Calculated properties

When Bi2Ti4O11 (C2/c, no. 15) is calculated with DFT (r2SCAN), the O 2p PDOS per atom integrated over occupied states is 4.9 and the occupied O 2p band center relative to the valence band maximum is -2.53 eV. When Li4Fe3V3W2O16 (P1, no. 1) is calculated with r2SCAN+U, the O 2p PDOS per atom integrated over occupied states is 5.0 and the occupied O 2p band center relative to the valence band maximum is -4.59 eV. When CdAs2 (I4_122, no. 98) is calculated with r2SCAN+rVV10, the Cd 4d PDOS per atom integrated over occupied states is 10, the occupied Cd 4d band center relative to the valence band maximum is -8.56 eV, the As 4s PDOS per atom integrated over occupied states is 1.8, the occupied As 4s band center relative to the valence band maximum is -10.50 eV, the As 4p PDOS per atom integrated over occupied states is 3.7 and the occupied As 4p band center relative to the valence band maximum is -2.78 eV. When PbAm3I8 (P3m1) is calculated with r2SCAN+rVV10, the Pb 6s PDOS per atom integrated over occupied states is 2.0, the occupied Pb 6s band center relative to the valence band maximum is -9.06 eV, the Pb 6p PDOS per atom integrated over occupied states is 1.6, the Am 6d PDOS per atom integrated over occupied states is 1.5, the Am 5f PDOS per atom integrated over occupied states is 7.0 and the occupied Am 5f band center relative to the valence band maximum is -0.35 eV. We ran DFT (r2SCAN) on Pt6Zn5Ga (Immm, no. 71) and found that its Ga 4p PDOS per atom integrated over occupied states is 2.6 and its centre of gravity of the occupied Ga 4p states with respect to the Fermi energy is -4.97 eV. When orthorhombic perovskite YCoO3 is calculated with r2SCAN+U, the Y 4d PDOS per atom integrated over occupied states is 1.2, the occupied Y 4d band center relative to the valence band maximum is -3.06 eV, the Co 3d PDOS per atom integrated over occupied states is 7.1, the occupied Co 3d band center relative to the valence band maximum is -2.17 eV, the O 2p PDOS per atom integrated over occupied states is 5.0 and the occupied O 2p band center relative to the valence band maximum is -2.59 eV. When V4AuGaC2 (P-6m2, no. 187) is calculated with DFT (r2SCAN), the Ga 4p PDOS per atom integrated over occupied states is 2.3, the centre of gravity of the occupied Ga 4p states with respect to the Fermi energy is -3.49 eV, the C 2p PDOS per atom integrated over occupied states is 3.3 and the centre of gravity of the occupied C 2p states with respect to the Fermi energy is -4.68 eV. When Rb8Co3O8 (C2/m, no. 12) is calculated with r2SCAN+U, the Rb 4p PDOS per atom integrated over occupied states is 6.0, the occupied Rb 4p band center relative to the valence band maximum is -10.49 eV, the Co 3d PDOS per atom integrated over occupied states is 7.0, the occupied Co 3d band center relative to the valence band maximum is -4.29 eV, the O 2p PDOS per atom integrated over occupied states is 5.2 and the occupied O 2p band center relative to the valence band maximum is -1.94 eV. We ran r2SCAN+rVV10 on LaGaSb2 (P6/mmm) and found that its Ga 4p PDOS per atom integrated over occupied states is 2.0, its Sb 5s PDOS per atom integrated over occupied states is 1.6, its centre of gravity of the occupied Sb 5s states with respect to the Fermi energy is -8.91 eV, its Sb 5p PDOS per atom integrated over occupied states is 3.4 and its centre of gravity of the occupied Sb 5p states with respect to the Fermi energy is -2.27 eV. We ran DFT (r2SCAN) on BaSr2LaRh (P4/mmm, no. 123) and found that its Ba 5p PDOS per atom integrated over occupied states is 6.0, its centre of gravity of the occupied Ba 5p states with respect to the Fermi energy is -14.74 eV, its La 5d PDOS per atom integrated over occupied states is 2.4, its centre of gravity of the occupied La 5d states with respect to the Fermi energy is -1.41 eV, its La 4f PDOS per atom integrated over occupied states is 0.2 and its centre of gravity of the occupied La 4f states with respect to the Fermi energy is -1.83 eV. When Ba5Pt2AlO11 (Pnma, no. 62) is calculated with DFT (r2SCAN), the O 2p PDOS per atom integrated over occupied states is 5.2 and the centre of gravity of the occupied O 2p states with respect to the Fermi energy is -2.74 eV. We ran DFT (r2SCAN) on K3GeF7 (P4/mbm, no. 127) and found that its F 2p PDOS per atom integrated over occupied states is 5.7 and its occupied F 2p band center relative to the valence band maximum is -2.70 eV. We ran DFT (r2SCAN) on FeRh4PdGa2 (P4/mmm, no. 123) and found that its Ga 4s PDOS per atom integrated over occupied states is 1.2, its centre of gravity of the occupied Ga 4s states with respect to the Fermi energy is -7.28 eV, its Ga 4p PDOS per atom integrated over occupied states is 2.2 and its centre of gravity of the occupied Ga 4p states with respect to the Fermi energy is -4.01 eV. When C2H4F2O6Pb2S2 (C2/c, no. 15) is calculated with r2SCAN+rVV10, the Pb 6s PDOS per atom integrated over occupied states is 1.9, the occupied Pb 6s band center relative to the valence band maximum is -4.59 eV, the Pb 6p PDOS per atom integrated over occupied states is 0.7, the occupied Pb 6p band center relative to the valence band maximum is -3.91 eV, the H 1s PDOS per atom integrated over occupied states is 0.6 and the occupied H 1s band center relative to the valence band maximum is -4.87 eV. We ran DFT (r2SCAN) on Ba2RhO4 (I4_1/acd, no. 142) and found that its Ba 5p PDOS per atom integrated over occupied states is 5.9, its centre of gravity of the occupied Ba 5p states with respect to the Fermi energy is -11.42 eV, its Rh 4d PDOS per atom integrated over occupied states is 7.0, its centre of gravity of the occupied Rh 4d states with respect to the Fermi energy is -3.51 eV, its O 2p PDOS per atom integrated over occupied states is 5.1 and its centre of gravity of the occupied O 2p states with respect to the Fermi energy is -2.84 eV. When Sr2CaCu2 (P4/mbm, no. 127) is calculated with DFT (r2SCAN), the Cu 3d PDOS per atom integrated over occupied states is 9.9 and the centre of gravity of the occupied Cu 3d states with respect to the Fermi energy is -2.82 eV. We ran r2SCAN+U on NiGa2VO6 (C2/c, no. 15) and found that its V 3d PDOS per atom integrated over occupied states is 2.9, its occupied V 3d band center relative to the valence band maximum is -3.15 eV, its O 2p PDOS per atom integrated over occupied states is 5.0 and its occupied O 2p band center relative to the valence band maximum is -3.44 eV. We ran r2SCAN+U on Mn2AsO6 (P4_2/mnm, no. 136) and found that its O 2p PDOS per atom integrated over occupied states is 5.0 and its centre of gravity of the occupied O 2p states with respect to the Fermi energy is -4.56 eV. When Mg2NbVO6 (R3, no. 146) is calculated with r2SCAN+U, the Nb 4d PDOS per atom integrated over occupied states is 2.5, the occupied Nb 4d band center relative to the valence band maximum is -5.70 eV, the V 3d PDOS per atom integrated over occupied states is 3.1, the occupied V 3d band center relative to the valence band maximum is -2.32 eV, the O 2p PDOS per atom integrated over occupied states is 5.1 and the occupied O 2p band center relative to the valence band maximum is -4.12 eV. When La2CuZn4Al3 (P-4m2) is calculated with DFT (r2SCAN), the La 5d PDOS per atom integrated over occupied states is 2.5, the centre of gravity of the occupied La 5d states with respect to the Fermi energy is -1.98 eV, the La 4f PDOS per atom integrated over occupied states is 0.1, the centre of gravity of the occupied La 4f states with respect to the Fermi energy is -1.50 eV, the Cu 3d PDOS per atom integrated over occupied states is 9.7 and the centre of gravity of the occupied Cu 3d states with respect to the Fermi energy is -2.78 eV. When Ba6RhPd2Pt (R3, no. 146) is calculated with DFT (r2SCAN), the Ba 5p PDOS per atom integrated over occupied states is 6.0, the centre of gravity of the occupied Ba 5p states with respect to the Fermi energy is -13.91 eV, the Rh 4d PDOS per atom integrated over occupied states is 9.1, the centre of gravity of the occupied Rh 4d states with respect to the Fermi energy is -1.52 eV, the Pd 4d PDOS per atom integrated over occupied states is 9.7 and the centre of gravity of the occupied Pd 4d states with respect to the Fermi energy is -2.66 eV. When K2MoBr4F2 (Fmmm) is calculated with r2SCAN+U+rVV10, the K 3p PDOS per atom integrated over occupied states is 6.0, the occupied K 3p band center relative to the valence band maximum is -12.38 eV, the Mo 4d PDOS per atom integrated over occupied states is 3.9, the occupied Mo 4d band center relative to the valence band maximum is -3.35 eV, the Br 4p PDOS per atom integrated over occupied states is 5.5 and the occupied Br 4p band center relative to the valence band maximum is -1.80 eV. We ran DFT (r2SCAN) on Zr2Pd2GaSb (I-42d, no. 122) and found that its Ga 4p PDOS per atom integrated over occupied states is 2.5, its occupied Ga 4p band center relative to the valence band maximum is -1.78 eV, its Sb 5s PDOS per atom integrated over occupied states is 1.5, its occupied Sb 5s band center relative to the valence band maximum is -10.05 eV, its Sb 5p PDOS per atom integrated over occupied states is 3.7 and its occupied Sb 5p band center relative to the valence band maximum is -3.33 eV. We ran r2SCAN+U on Na2LiCrCl6 (R3, no. 146) and found that its Cr 3d PDOS per atom integrated over occupied states is 4.4, its occupied Cr 3d band center relative to the valence band maximum is -1.91 eV, its Cl 3p PDOS per atom integrated over occupied states is 5.6 and its occupied Cl 3p band center relative to the valence band maximum is -1.50 eV. We ran DFT (r2SCAN) on Sc2Zr2BiSb (I4mm) and found that its Sc 3d PDOS per atom integrated over occupied states is 1.9, its centre of gravity of the occupied Sc 3d states with respect to the Fermi energy is -1.63 eV, its Zr 4d PDOS per atom integrated over occupied states is 3.2, its centre of gravity of the occupied Zr 4d states with respect to the Fermi energy is -1.53 eV, its Bi 6s PDOS per atom integrated over occupied states is 1.6 and its centre of gravity of the occupied Bi 6s states with respect to the Fermi energy is -11.69 eV. We ran DFT (r2SCAN) on rhombohedral K2Sn2O3 and found that its K 3p PDOS per atom integrated over occupied states is 6.0, its occupied K 3p band center relative to the valence band maximum is -14.25 eV, its Sn 5s PDOS per atom integrated over occupied states is 1.3, its occupied Sn 5s band center relative to the valence band maximum is -5.41 eV, its Sn 5p PDOS per atom integrated over occupied states is 1.4 and its occupied Sn 5p band center relative to the valence band maximum is -3.51 eV. We ran r2SCAN+rVV10 on C19H6F6O6 (P2_1, no. 4) and found that its F 2p PDOS per atom integrated over occupied states is 5.2 and its occupied F 2p band center relative to the valence band maximum is -5.51 eV. When Pd2CuSb (Fm-3m) is calculated with DFT (r2SCAN), the Sb 5p PDOS per atom integrated over occupied states is 3.4 and the centre of gravity of the occupied Sb 5p states with respect to the Fermi energy is -4.54 eV. When kieserite-type NiSeO4·H2O is calculated with r2SCAN+U, the Ni 3d PDOS per atom integrated over occupied states is 8.2, the occupied Ni 3d band center relative to the valence band maximum is -2.26 eV, the H 1s PDOS per atom integrated over occupied states is 0.4, the occupied H 1s band center relative to the valence band maximum is -7.49 eV, the Se 4p PDOS per atom integrated over occupied states is 1.4 and the occupied Se 4p band center relative to the valence band maximum is -5.76 eV. When LaAg2Al5 (Immm, no. 71) is calculated with DFT (r2SCAN), the La 5d PDOS per atom integrated over occupied states is 2.2, the centre of gravity of the occupied La 5d states with respect to the Fermi energy is -2.42 eV, the La 4f PDOS per atom integrated over occupied states is 0.2, the centre of gravity of the occupied La 4f states with respect to the Fermi energy is -1.45 eV, the Ag 4d PDOS per atom integrated over occupied states is 9.7 and the centre of gravity of the occupied Ag 4d states with respect to the Fermi energy is -6.37 eV. We ran r2SCAN+rVV10 on Cs2NaCmCl6 (Fm-3m, no. 225) and found that its Cs 5p PDOS per atom integrated over occupied states is 6.0, its occupied Cs 5p band center relative to the valence band maximum is -6.40 eV, its number of electrons in occupied 6d states per curium atom is 1.8, its number of electrons in occupied 5f states per curium atom is 7.1, its mean energy of filled Cm 5f states referenced to the top of the valence band is -1.06 eV and its Cl 3p PDOS per atom integrated over occupied states is 5.6. When Mg5Al(OH)13·4H2O (P1, no. 1) is calculated with r2SCAN+rVV10, the Al 3p PDOS per atom integrated over occupied states is 0.7, the occupied Al 3p band center relative to the valence band maximum is -4.87 eV, the O 2p PDOS per atom integrated over occupied states is 5.2, the occupied O 2p band center relative to the valence band maximum is -3.05 eV, the H 1s PDOS per atom integrated over occupied states is 0.3 and the occupied H 1s band center relative to the valence band maximum is -6.33 eV.